Computed values

Formula, Symmetry, Theory, Resistivity times mean free path along worst axis [×10⁻¹⁶ Ω m²]
Zr5Sn3S, "P6_3/mcm, No. 193", r²SCAN, 44.8